{"compound": "SrAg(SO4)2", "space_group": "P-1", "method": "r²SCAN", "hull distance [meV atom⁻¹]": 36, "cohesive energy (E_coh) [eV/atom]": 4.46, "volumetric mass density [g/cm^3]": 4.24}
{"compound": "BaThBr6", "space_group": "Pmma", "method": "r2SCAN+rVV10", "hull distance [meV atom⁻¹]": 45, "cohesive energy (E_coh) [eV/atom]": 4.33, "volumetric mass density [g/cm^3]": 5.68, "formation energy E_f calculated with spin–orbit coupling (SOC) [eV/atom]": -2.145}
{"compound": "NaCuHfSeS2", "space_group": "Cmcm, No. 63", "method": "r²SCAN", "hull distance [meV atom⁻¹]": 16, "cohesive energy (E_coh) [eV/atom]": 4.63, "volumetric mass density [g/cm^3]": 5.54, "formation energy E_f calculated with spin–orbit coupling (SOC) [eV/atom]": -1.329}
{"compound": "LiCaVF6", "space_group": "P312", "method": "r2SCAN+U", "hull distance [meV atom⁻¹]": 0.0, "volumetric mass density [g/cm^3]": 3.16}
{"compound": "Y3CmS6", "space_group": "P21/m", "method": "r²SCAN", "hull distance [meV atom⁻¹]": 0.0, "cohesive energy (E_coh) [eV/atom]": 5.76, "volumetric mass density [g/cm^3]": 4.98, "total magnetic moment [μB per formula unit]": 0.00, "formation energy E_f calculated with spin–orbit coupling (SOC) [eV/atom]": -2.368}
{"compound": "Sr4ZnGa3", "space_group": "Pmm2, No. 25", "method": "r²SCAN", "hull distance [meV atom⁻¹]": 33, "cohesive energy (E_coh) [eV/atom]": 2.55, "volumetric mass density [g/cm^3]": 4.16}
{"compound": "Rb2AgGdCl6", "space_group": "Fm-3m, No. 225", "method": "r2SCAN+rVV10", "hull distance [meV atom⁻¹]": 42, "cohesive energy (E_coh) [eV/atom]": 3.84, "volumetric mass density [g/cm^3]": 3.61}
{"compound": "CoP4O11", "space_group": "P-1, No. 2", "method": "r2SCAN+U", "hull distance [meV atom⁻¹]": 0.0, "volumetric mass density [g/cm^3]": 2.99}
{"compound": "TlBrO4", "space_group": "Pnma, No. 62", "method": "r²SCAN", "hull distance [meV atom⁻¹]": 342, "cohesive energy (E_coh) [eV/atom]": 2.49, "volumetric mass density [g/cm^3]": 5.42, "formation energy E_f calculated with spin–orbit coupling (SOC) [eV/atom]": 0.009}
{"compound": "K2Be3Se4", "space_group": "P2/c, No. 13", "method": "r²SCAN", "hull distance [meV atom⁻¹]": 0.0, "cohesive energy (E_coh) [eV/atom]": 3.70, "volumetric mass density [g/cm^3]": 3.57}
{"compound": "Rb3La2SmS6", "space_group": "C2/m", "method": "r2SCAN+rVV10", "remark": "4f levels left out", "hull distance [meV atom⁻¹]": 2, "volumetric mass density [g/cm^3]": 4.10}
{"compound": "La6Ti3O5Se9", "space_group": "C2/m, No. 12", "method": "r²SCAN", "hull distance [meV atom⁻¹]": 9, "cohesive energy (E_coh) [eV/atom]": 5.89, "volumetric mass density [g/cm^3]": 6.01}